DFT results

NiH2I2 (C2/m) by r²SCAN+U+rVV10 → effective mass of electrons 3.30 m_e
C3H6N2O2S (P2_1/c) by r²SCAN+rVV10 → electron mass 22° off the c-axis 2.0 m_e, conduction-band effective mass along b 2.7 m_e, CB effective mass me* at 22° from the a* direction 5.2 m_e
rubidium lithium arsenide (RbLi2As) (Pmmn) by r²SCAN+rVV10 → conduction-band effective mass along b 0.22 m_e, effective electron mass in the c direction 0.25 m_e, conduction-band effective mass along a 0.37 m_e
Au2CuZn4 intermetallic (R-3m) by PET-OMat-S (machine-learned potential) → shear modulus (VRH average) 9.92 GPa, Young's modulus (Voigt–Reuss–Hill average) 28.76 GPa, stiffness matrix element C11 119.1 GPa, stiffness matrix element C12 101.4 GPa, stiffness matrix element C13 75.98 GPa, stiffness matrix element C33 119.0 GPa